[r2SCAN] HfTaC2 in P4/mmm: compression modulus = 291 GPa
[PBEsol] LiNbO2 in P63/mmc, +1.5% biaxial strain in the (0001) plane, other dimensions held: average nearest-neighbor distance = 2.133 Å, shortest center-to-vertex distance in the Nb coordination polyhedron = 2.139 Å, maximum first-shell bond length around niobium = 2.139 Å
[r2SCAN] YbRhH3 in Pm-3m: resistivity anisotropy ρ_max/ρ_min (r2SCAN) = 1, phonon-limited electrical resistivity at 77 K from the Ziman formula = 0.32 μΩ cm
[PBEsol] B2 RuGa in Pm-3m: electron-phonon coupling strength λ = 0.568, electron mean free path (EMFP) at 300 K = 5.584 nm